First-principles data

[HSE06's gap, shifted by Allen-Heine-Cardona theory (r2SCAN) and a learned potential's expansion (of a structure that only it relaxed)] stannite-type Cu₂CdSiTe₄: Eg (300 K, r2SCAN phonons) = 1.23 eV